First-principles data

With r2SCAN, we obtain for Sc4NiIr3 intermetallic (I4/mmm) a unit cell volume of 262.0 Å³, a number of formula units Z of 2 and a volume per atom of 16.38 Å³. Calculations on HfTi2NiSi4 (Pm) with PBEsol yield a volume of the unit cell of 118.1 Å³, a number of atoms in the cell of 8 and a volume per atom of 14.77 Å³. With HSE06, we obtain for Ba2InSn3 intermetallic (Cm) (remark: doubtful: it relaxed to a cell whose proportions differ from the given one's by over 8%) a conventional cell volume (12 atoms) of 410.1 Å³. With r²SCAN+SOC, we obtain for Cs2TaBr4I2 (I4/mmm) a unit-cell volume of 698.5 Å³, a number of atoms in the cell of 18 and a volume per atom of 38.81 Å³. Calculations on CrIr3 intermetallic (Pm-3m) with MACE-MPA-0 (machine-learned potential) yield a unit-cell volume (Z = 1) of 56.03 Å³. Calculations on the strontium manganese copper oxide Sr4MnCuO6 (C2/m) with CHGNet 0.3.0 (machine-learned potential) yield a unit cell volume (Z = 2) of 365.7 Å³. Calculations on the indium gallium antimonide In2GaSb3 (I-4m2) with PBE yield a unit cell volume of 411.7 Å³ and a number of formula units Z of 2. Calculations on MnCoRh3Be intermetallic (P4/nmm) with r2SCAN yield a unit cell volume (Z = 2) of 148.8 Å³. With LDA, we obtain for SrPtPdGa2 (I-4m2) a volume of the unit cell (10 atoms) of 187.2 Å³. With PBEsol, we obtain for La3Pt3Bi4 intermetallic (I-43d) a cell volume V (Z = 4) of 1032 Å³. Calculations on Co3Ni intermetallic (P63/mmc) with PBEsol yield a volume of the unit cell of 82.71 Å³ and a number of formula units Z of 2. With PBE, we obtain for the potassium rubidium palladium telluride K3RbPd6Te8 (C2) a unit-cell volume (36 atoms) of 1146 Å³ and a volume per atom of 31.82 Å³. Calculations on MgLuScIn intermetallic (F-43m) with AM05 yield a unit cell volume of 367.1 Å³ and a number of formula units Z of 4. Calculations on InHf2SbO8 (P2) with r²SCANh yield a cell volume V (Z = 1) of 144.8 Å³. With PW91, we obtain for ordered Ta0.5Nb0.5N (Imm2) a cell volume V (8 atoms) of 87.96 Å³. With optB86b-vdW, we obtain for the tungsten rhenium sulfide WReS4 (P-3m1) a conventional cell volume (12 atoms) of 213.4 Å³. Calculations on the potassium aluminum molybdenum oxide KAlMo2O8 (P-3m1) with PBE yield a unit cell volume of 199.7 Å³ and a number of formula units Z of 1. With PBEsol, we obtain for the scandium titanium phosphide ScTiP2 (P4/mmm) a conventional cell volume (Z = 1) of 65.63 Å³. Calculations on the hafnium chromium carbide HfCr4C5 (P63/mmc) with r2SCAN yield a cell volume of 181.6 Å³ and a number of atoms in the cell of 20. Calculations on Mg3Zn2S4Te (P1) with PBEsol yield a cell volume V of 228.3 Å³ and a number of formula units Z of 1. Calculations on Ga3AlSb4 (Amm2) with PBEsol yield a unit cell volume (16 atoms) of 459.7 Å³. Calculations on ordered Ta0.5Nb0.5 (Pm-3m) with PBEsol yield a conventional cell volume (2 atoms) of 35.11 Å³. With r²SCAN+rVV10, we obtain for the lithium protactinium selenide Li3PaSe4 (P2/c) a unit cell volume of 348.3 Å³, a number of atoms in the cell of 16 and a volume per atom of 21.77 Å³. With PBEsol, we obtain for V6NiBi2 intermetallic (P-62m) a unit-cell volume of 141.5 Å³, a number of atoms in the cell of 9 and a volume per atom of 15.72 Å³.